{"compound": "KTa10W40Te10", "space_group": "I4/m", "method": "DFT (r2SCAN)", "unit cell volume [Å³]": 2451, "number of formula units Z": 2}
{"compound": "triclinic AlGe4", "space_group": "#2", "method": "DFT (r2SCAN)", "unit cell volume (Z = 8) [Å³]": 898.4}
{"compound": "rhombohedral K2ReCl3Br3", "space_group": "#160", "method": "MACE-MPA-0 (machine-learned potential)", "unit cell volume (hexagonal axes) [Å³]": 854.0, "number of formula units Z": 3}
{"compound": "orthorhombic Ta6VW", "space_group": "#65", "method": "DFT (r2SCAN)", "unit cell volume (16 atoms) [Å³]": 277.0, "volume per atom [Å³]": 17.31}